Calculated properties

Formula, Space group, Functional, Net magnetic moment [μB per formula unit]
La2ScZr4S10, C2/m, r2SCAN, 0.00